tetragonal Co₂RhGa₄ in I4/mmm, tetragonal by r²SCAN => current spin polarization P (maximized over direction) 25 %, maximal altermagnetic spin-splitting energy 0.73 eV, mean altermagnetic spin-splitting energy ⟨ΔE⟩ 0.121 eV, altermagnetic (AM) stabilisation energy ΔE = min(E_non-AM) − min(EAM) 0.0 meV per magnetic atom
cubic FeSi₂ (iron disilicide) in Fm3̄m, cubic by r²SCAN (remark: not an altermagnet) => current spin polarization P (maximized over direction) 0.00 %, maximal altermagnetic spin-splitting energy 0.00 eV, mean altermagnetic spin-splitting energy ⟨ΔE⟩ 0.000 eV
tetragonal Mg₂VF₆ in P4₂/mnm, tetragonal by r2SCAN+U (remark: not an altermagnet) => current spin polarization P (maximized over direction) 0.00 %, maximal altermagnetic spin-splitting energy 0.00 eV, mean altermagnetic spin-splitting energy ⟨ΔE⟩ 0.000 eV